{"compound": "Sb45Se55 glass (at.%)", "method": "r2SCAN+rVV10", "remark": "a learned potential made the glass; this method failed its lab check; its conductivities tend to be low", "harmonic (Allen-Feldman) thermal conductivity at 100 K [W/mK]": 0.155, "harmonic (Allen-Feldman) thermal conductivity at 150 K [W/mK]": 0.166, "harmonic (Allen-Feldman) thermal conductivity at 200 K [W/mK]": 0.170, "harmonic (Allen-Feldman) thermal conductivity at 250 K [W/mK]": 0.172, "harmonic (Allen-Feldman) thermal conductivity at 400 K [W/mK]": 0.175, "harmonic (Allen-Feldman) thermal conductivity at 500 K [W/mK]": 0.175}
{"compound": "Sr3Ca3SnS8", "space_group": "R-3m, no. 166", "method": "r2SCAN with spin–orbit coupling", "valence-band spin-orbit splitting ΔSO [eV]": 0.10, "spin splitting of the valence band [meV]": 0.00, "spin-splitting parameter α of the valence band [eV Å]": 0.00, "spin splitting of the conduction band [meV]": 0.00, "spin-splitting coefficient α for conduction electrons [eV Å]": 0.00}
{"compound": "LaPt2 on InGaP2(110)", "method": "r2SCAN with HSE06 band edges", "remark": "this method failed its lab check", "n-type barrier height [eV]": 0.79, "p-type barrier height [eV]": 0.94}
{"compound": "CsPbHgBr3", "space_group": "C2/m, no. 12", "method": "r2SCAN+rVV10", "volume [Å³/atom]": 36}
{"compound": "AlSi6", "space_group": "C2/c, no. 15", "method": "r2SCAN", "volume [Å³/atom]": 20}
{"compound": "zinc-blende GeSi", "system": "point defect Na_Ge", "method": "r2SCAN with HSE06 band edges", "remark": "further charges may be stable", "ZPL energy for hole capture by the -2 charge state [eV]": 0.73, "mean phonon energy ħω for hole capture at q = -2 [meV]": 25}
{"compound": "ZrIn2Al", "space_group": "I-4m2, no. 119", "method": "HSE06", "elastic stiffness c13 [GPa]": 43.65, "elastic stiffness c33 [GPa]": 171.1, "elastic stiffness c44 [GPa]": 62.97, "ν_VRH": 0.220, "longitudinal sound velocity vl (polycrystalline) [km/s]": 5.063, "transverse sound velocity vt of the polycrystalline aggregate [km/s]": 3.034}
{"compound": "FeCrV4O12", "space_group": "C2, no. 5", "method": "r2SCAN with spin–orbit coupling", "mL(Fe) with the spin axis along [1 0 0.92] [Bohr magnetons]": 0.019, "mL(Cr) with the spin axis along [1 0 0.92] [Bohr magnetons]": -0.028, "mL(Fe) with the spin axis along [−0.10 0 1] [Bohr magnetons]": 0.017, "mL(Cr) with the spin axis along [−0.10 0 1] [Bohr magnetons]": -0.027}
{"compound": "Pd4Te3Br4", "space_group": "P-1, no. 2", "method": "r2SCAN with spin–orbit coupling", "SOC-corrected r2SCAN band gap [eV]": 0.74}
{"compound": "MnAu2Br6", "space_group": "C2/c, no. 15", "method": "r2SCAN+U+rVV10", "Mn magnetic moment [Bohr magnetons]": 4.25, "Au magnetic moment [Bohr magnetons]": -0.09}
{"compound": "C14H15ClO2S", "space_group": "P-1", "method": "r2SCAN+rVV10", "second-order elastic constant C24 [GPa]": -0.5, "second-order elastic constant C25 [GPa]": -1.0, "second-order elastic constant C26 [GPa]": -0.5, "second-order elastic constant C34 [GPa]": -2.3, "second-order elastic constant C35 [GPa]": 2.5, "second-order elastic constant C36 [GPa]": 0.5}
{"compound": "Ca2Ni", "space_group": "Pnma", "method": "r2SCAN", "formation energy per atom [eV/atom]": -0.1}
{"compound": "CuGaI4", "space_group": "I-4, no. 82", "system": "pressure: 0.5 GPa", "method": "r2SCAN", "remark": "without LO-TO splitting", "ω_max(Γ) [cm^-1]": 213}
{"compound": "Nb4N5(100)/SrZnO2(101) interface", "method": "r2SCAN+rVV10", "shortest distance across the interface [Å]": 2.09, "interface dipole (ID) [eV]": 1.19}
{"compound": "Hf3RuRh2", "space_group": "P4/mmm, no. 123", "method": "LDA", "theoretical electronic band gap [eV]": 0.0}
{"compound": "VNi2P3", "space_group": "Pmc2_1, no. 26", "method": "r2SCAN", "formation energy per atom [eV/atom]": -0.6}
{"compound": "Sc2(CN2)3", "space_group": "R-3c, no. 167", "system": "point defect Sc_i", "method": "r2SCAN with HSE06 band edges", "remark": "further charges may be stable", "(+3/+2) level relative to the valence band maximum [eV]": 2.71, "(+3/+2) level's depth below the conduction band minimum [eV]": 1.95, "(+2/+1) level relative to the valence band maximum [eV]": 2.81, "(+2/+1) level's depth below the conduction band minimum [eV]": 1.86, "(+1/-1) level relative to the valence band maximum [eV]": 3.74, "(+1/-1) level's depth below the conduction band minimum [eV]": 0.93}
{"compound": "ReSTe", "space_group": "F-43m, no. 216", "method": "HISS", "theoretical electronic band gap [eV]": 0.8}
{"compound": "PbCl2-type BaBrCl", "space_group": "Pnma", "method": "full matrix elements in PBEsol, on HSE06's bands", "electron mobility calculated with full electron–phonon matrix elements [cm2/V·s]": 16, "hole mobility calculated with full matrix elements [cm2/V·s]": 4}
{"compound": "Np3HfZr2N6", "space_group": "C2/m, no. 12", "method": "r2SCAN", "avg. Bader vol. (Np) [Å^3]": 17.5, "avg. Bader vol. (Hf) [Å^3]": 11.1, "avg. Bader vol. (Zr) [Å^3]": 11.6, "avg. Bader vol. (N) [Å^3]": 12.3}
{"compound": "KIn3Cl6", "space_group": "P21/c", "method": "r2SCAN with spin–orbit coupling", "spin splitting of the valence band [meV]": 0.00, "spin-splitting parameter α of the valence band [eV Å]": 0.00, "spin splitting of the conduction band [meV]": 0.00, "spin-splitting coefficient α for conduction electrons [eV Å]": 0.00}
{"compound": "PbSn2ZnS4", "space_group": "Cm, no. 8", "system": "-1.5% biaxial strain parallel to (100)", "method": "PBEsol", "volume [Å³/atom]": 24}
{"compound": "H3O2", "space_group": "C2/c, no. 15", "method": "r2SCAN+rVV10 shifted to the HSE06 gap", "zero-frequency electronic refractive index": 1.45, "optical dielectric constant": 2.11, "RI at 589 nm": 1.46, "birefringence in the long-wavelength limit": 0.084, "Δn at 589 nm": 0.086, "Abbe value": 91}
{"compound": "ScCoAlGa", "space_group": "Cmc2_1, no. 36", "method": "TM", "density of states within about 0.2 eV of the Fermi energy [states/eV per atom]": 0.689}
{"compound": "crystalline Nb3ZrN4/amorphous Al2O3 interface, with 4.5 interfacial O atoms per nm²", "method": "r2SCAN", "remark": "a learned potential made the glass", "vacuum WF of the gate electrode with the dielectric removed [eV]": 5.476}
{"compound": "RbTlCo2Br8", "space_group": "P-1", "method": "r2SCAN+U+rVV10", "energy above the convex hull [meV per atom]": 161, "D_calc [g cm⁻³]": 4.38, "formation enthalpy with spin-orbit coupling [eV/atom]": -0.705}
{"compound": "MgFeGe(PO4)3", "space_group": "R3c, no. 161", "method": "r2SCAN+U", "volume [Å³/atom]": 12}
{"compound": "Fr3H2Cl", "space_group": "P-3m1, no. 164", "method": "r2SCAN+rVV10", "NN Fr–H separation [Å]": 3.23, "NN Fr–Cl separation [Å]": 3.49}
{"compound": "CuIn2Se3Cl", "space_group": "P1, no. 1", "method": "RS-DDH", "theoretical largest gap near EF [eV]": 1.749, "theoretical energy of the lowest unoccupied state relative to the highest occupied state [eV]": 1.749}
{"compound": "YCoFeO5", "space_group": "P2_1/c, no. 14", "method": "r2SCAN+U", "ΔE to next VB (same spin) [eV]": 0.00}
{"compound": "ScNpZrO6", "space_group": "P4_2nm, no. 102", "method": "r2SCAN", "density-of-states mass of conduction electrons [m_0]": 3.3, "effective density of states for electrons at T = 300 K [cm^-3]": 1.5e+20, "E(next same-spin CB) − E(lowest CB) [eV]": 0.13, "separation between the spin-up and spin-down conduction band minima [eV]": 0.62, "effective mass (holes) [m_0]": 14, "hole DOS effective mass [m_0]": 18}
{"compound": "Ru4Rh5", "space_group": "I4/mmm, no. 139", "system": "neutral point defect O_i, calculated in a cell of 27 atoms", "method": "AM05", "density of states within about 0.4 eV of the Fermi energy [states/eV per atom]": 0.953}